First-principles data

Calculations on EuGe in Cmcm with PBE yield a unit cell volume of 210.2 Å³ and a number of atoms in the cell of 8. Calculations on Li3LuBi2S6 in P-3m1 with r2SCAN+D4 yield a unit cell volume of 245.8 Å³, a number of atoms in the cell of 12 and a volume per atom of 20.48 Å³.